DFT results

1. orthorhombic YAgSe2 (No. 19), Ag-on-Y antisite defect: r2SCAN with HSE06 band edges (remark: further charges may be stable) number of unpaired electrons (q = -1) 1, number of unpaired electrons (q = -2) 0.00
2. monoclinic Zn4(P2S6)3 (No. 12), substitutional Br on the S site, site 8j at 0.08 0.35 0.34: r2SCAN+rVV10 with HSE06 band edges number of unpaired electrons (q = +1) 0.00, number of unpaired electrons (q = 0) 1, number of unpaired electrons (q = -1) 0.00
3. rhombohedral BaSb2B2O7 (No. 155), substitutional Be on the B site: r2SCAN with HSE06 band edges (remark: further charges may be stable) number of unpaired electrons (q = 0) 1, number of unpaired electrons (q = -1) 0.00
4. orthorhombic Cu2SiS3 (No. 36), substitutional P on the Si site: r2SCAN with HSE06 band edges number of unpaired electrons (q = +1) 0.00, number of unpaired electrons (q = 0) 1, number of unpaired electrons (q = -1) 0.00
5. YF3 (P63/m), interstitial H: r2SCAN with HSE06 band edges number of unpaired electrons (q = +1) 0.00, number of unpaired electrons (q = 0) 1, number of unpaired electrons (q = -1) 0.00
6. Ta2Pt3Se8 (Pbam), Ti on Ta's site: r2SCAN with HSE06 band edges number of unpaired electrons (q = 0) 1, number of unpaired electrons (q = -1) 0.00
7. Y3TaO7 (C2221), O vacancy, site 8c at 0.18 0.37 0.54: r2SCAN with HSE06 band edges (remark: further charges may be stable) number of unpaired electrons (q = +2) 0.00, number of unpaired electrons (q = -1) 1, number of unpaired electrons (q = -2) 0.00
8. tetragonal Ca2Sb (No. 139), vacancy on the Ca sublattice, site 4c at 0 0.5 0: r2SCAN+rVV10 with HSE06 band edges (remark: further charges may be stable) number of unpaired electrons (q = 0) 2
9. orthorhombic Ba(NO3)Cl (No. 62), Cl-on-O antisite defect, site 8d at 0.07 0.55 0.35: r2SCAN with HSE06 band edges (remark: further charges may be stable) number of unpaired electrons (q = +1) 0.00, number of unpaired electrons (q = 0) 1, number of unpaired electrons (q = -1) 0.00
10. monoclinic C6H4CsNO3 (No. 14), substitutional F on the O site, site 4e at 0.14 0.49 0.16: r2SCAN+rVV10 with HSE06 band edges (remark: further charges may be stable) number of unpaired electrons (q = +1) 0.00, number of unpaired electrons (q = 0) 1
11. Sr2(NO3)(OH)3 (P-62m), Li on Sr's site: r2SCAN with HSE06 band edges (remark: further charges may be stable) number of unpaired electrons (q = 0) 1, number of unpaired electrons (q = -1) 0.00
12. monoclinic BaBi2O4 (No. 12), substitutional Pb on the Bi site, site 4i at 0.1 0 0.81: r2SCAN+rVV10 with HSE06 band edges number of unpaired electrons (q = +1) 0.00, number of unpaired electrons (q = 0) 1, number of unpaired electrons (q = -1) 0.00
13. orthorhombic AgInS2, substitutional Sn on the In site: r2SCAN with HSE06 band edges number of unpaired electrons (q = +1) 0.00, number of unpaired electrons (q = 0) 1, number of unpaired electrons (q = -1) 0.00
14. triclinic Sr2BiV3O11 (No. 2), vacancy on the O sublattice, site 2i at 0.47 0.66 0.41: r2SCAN with HSE06 band edges (remark: further charges may be stable) number of unpaired electrons (q = +2) 0.00, number of unpaired electrons (q = +1) 1
15. orthorhombic Cd2ZnSe3 (No. 44), substitutional N on the Se site, site 2b at 0 0.5 0.72: r2SCAN+rVV10 with HSE06 band edges (remark: further charges may be stable) number of unpaired electrons (q = 0) 1, number of unpaired electrons (q = -1) 0.00
16. monoclinic ZrSi2O6 (No. 15), vacancy on the Zr sublattice: r2SCAN with HSE06 band edges (remark: further charges may be stable) number of unpaired electrons (q = +2) 0.00, number of unpaired electrons (q = +1) 1, number of unpaired electrons (q = 0) 0.00, number of unpaired electrons (q = -1) 1, number of unpaired electrons (q = -2) 0.00, number of unpaired electrons (q = -3) 1
17. monoclinic Ba2TiO4 (No. 14), vacancy on the O sublattice, site 4e at 0.33 0.24 0.81: r2SCAN with HSE06 band edges (remark: further charges may be stable) number of unpaired electrons (q = +2) 0.00, number of unpaired electrons (q = +1) 1, number of unpaired electrons (q = 0) 0.00, number of unpaired electrons (q = -1) 1
18. orthorhombic CaGa2S4 (No. 70), vacancy on the S sublattice, site 32h at 0.0 0.25 0.67: r2SCAN with HSE06 band edges (remark: further charges may be stable) number of unpaired electrons (q = +2) 0.00, number of unpaired electrons (q = 0) 0.00, number of unpaired electrons (q = -1) 1, number of unpaired electrons (q = -2) 0.00
19. chalcopyrite MgGeAs2, vacancy on the As sublattice: r2SCAN with HSE06 band edges number of unpaired electrons (q = +1) 0.00, number of unpaired electrons (q = 0) 1, number of unpaired electrons (q = -1) 0.00
20. orthorhombic MgCoBO4 (No. 62), vacancy on the Co sublattice: r2SCAN with HSE06 band edges number of unpaired electrons (q = 0) 1, number of unpaired electrons (q = -2) 1, number of unpaired electrons (q = -3) 0.00
21. triclinic SrY2Si3O10 (No. 2), substitutional N on the O site, site 2i at 0.24 0.89 0.49: r2SCAN with HSE06 band edges number of unpaired electrons (q = +2) 1, number of unpaired electrons (q = +1) 0.00, number of unpaired electrons (q = 0) 1, number of unpaired electrons (q = -1) 0.00
22. cubic ZnBe3Te4 (No. 215), vacancy on the Be sublattice: r2SCAN with HSE06 band edges number of unpaired electrons (q = 0) 2, number of unpaired electrons (q = -1) 1, number of unpaired electrons (q = -2) 0.00
23. CuPt-ordered Ga0.5Al0.5As, interstitial As: r2SCAN with HSE06 band edges (remark: further charges may be stable) number of unpaired electrons (q = +3) 0.00, number of unpaired electrons (q = +1) 0.00, number of unpaired electrons (q = 0) 1, number of unpaired electrons (q = -1) 0.00
24. tetragonal Ba2CaWO6 (No. 87), substitutional vanadium on the W site: r2SCAN with HSE06 band edges (remark: further charges may be stable) number of unpaired electrons (q = +1) 0.00, number of unpaired electrons (q = -1) 0.00, number of unpaired electrons (q = -2) 1